DFT results

When orthorhombic IrPdSi2 [Pmn21] is calculated with MACE-MPA-0 (machine-learned potential), the unit-cell volume is 117.3 Å³ and the number of atoms in the cell is 8.
When monoclinic NiAg2Cu4 [Cm] is calculated with HSE06 hybrid DFT, the volume of the unit cell (Z = 2) is 187.6 Å³.
We ran DFT (PBE) on hexagonal Ru3Rh [P-6m2] and found that its unit-cell volume is 55.33 Å³ and its number of formula units Z is 1.
We ran DFT (PBE) on trigonal TiO2 [P3121] and found that its cell volume V (9 atoms) is 181.1 Å³.
We ran MACE-MPA-0 (machine-learned potential) on tetragonal CrPt6Ga [P4/mmm] and found that its volume of the unit cell (Z = 1) is 121.6 Å³.
When Ti2YN [P63/mmc] is calculated with DFT (PBEsol), the cell volume (8 atoms) is 127.9 Å³.
When cubic Gd2O3 is calculated with revPBE, the unit cell volume (Z = 16) is 1303 Å³ and the volume per atom is 16.29 Å³.
We ran r2SCAN+rVV10 on K18BiP5 [Cm] and found that its unit cell volume (48 atoms) is 1714 Å³ and its volume per atom is 35.70 Å³.
We ran r2SCAN meta-GGA on orthorhombic ordered Mo1.5W0.5N [Pmm2] and found that its conventional cell volume (6 atoms) is 71.89 Å³.
We ran r2SCAN meta-GGA on trigonal Mn3CoNi2 [P-3m1] and found that its unit-cell volume (6 atoms) is 72.84 Å³.
When zinc-blende SnC is calculated with r2SCAN meta-GGA, the unit-cell volume is 128.7 Å³, the number of formula units Z is 4 and the volume per atom is 16.09 Å³.
When pseudobrookite Sc2TiO5 is calculated with r2SCAN meta-GGA, the unit-cell volume is 399.7 Å³ and the number of atoms in the cell is 32.